Simulation summary

DFT-r2SCAN predicts that tetragonal RuY2 in I4/mcm has a temperature coefficient of resistance (TCR) at room temperature of 0.35 % per K, a specific electrical resistance at 77 K of 8.3 μΩ cm, a 300 K resistivity of a 8 nm line along the most conductive of the three axes of 54 μΩ cm, a current-weighted MFP at room temperature of 6.1 nm, a Drude scattering time τ at room temperature of 11 fs and an electronic thermal conductivity LσT at room temperature (Wiedemann–Franz) of 18 W/(m K).